Calculations on YKGeS3 (P21/m) with r²SCAN+rVV10 yield a conventional cell volume of 296.8 Å³ and a number of atoms in the cell of 12. Calculations on orthorhombic NaTaO3 (Pnma) with HSE yield a conventional cell volume of 235.0 Å³ and a number of atoms in the cell of 20. With r²SCAN, we obtain for WC-type MoN (P-6m2) a conventional cell volume of 20.15 Å³, a number of atoms in the cell of 2 and a volume per atom of 10.07 Å³. With r²SCAN, we obtain for B20 NiSi (P213) a conventional cell volume (8 atoms) of 88.96 Å³.